First-principles data

PbSiGe2 (P-4m2, No. 115) was studied in PET-MAD-S 1.6 (machine-learned potential), where its unit cell volume equals 105.1 Å³ and its number of formula units Z equals 1.
HfSnN2 (R-3m, No. 166) was studied in DFT (r2SCAN), where its volume of the conventional unit cell (hexagonal axes, Z = 3) equals 178.2 Å³ and its volume per atom equals 14.85 Å³.
Ge2Ga2Se5 (P-3m1, No. 164) was studied in DFT (LDA), where its volume of the unit cell equals 188.9 Å³ and its number of formula units Z equals 1.
Ba2SrCoO4 (C2/c, No. 15) was studied in r²SCAN+U, where its unit cell volume equals 564.5 Å³ and its number of formula units Z equals 4.
Within PET-OMAD-S (machine-learned potential), MgPbSSe (R3m, No. 160) is found to have a volume of the conventional unit cell (hexagonal axes) of 274.1 Å³ and a number of atoms in the cell of 12.
Mo2STe3 (P-3m1) was studied in r²SCAN+rVV10, where its unit cell volume equals 283.4 Å³, its number of formula units Z equals 2 and its volume per atom equals 23.61 Å³.
Within DFT (LDA), InGaSSe (R3m) is found to have a cell volume (hexagonal axes) of 579.7 Å³, a number of formula units Z of 6 and a volume per atom of 24.15 Å³.
Ca2VO3 (Immm) was studied in r²SCAN+U, where its volume of the conventional unit cell (12 atoms) equals 155.6 Å³.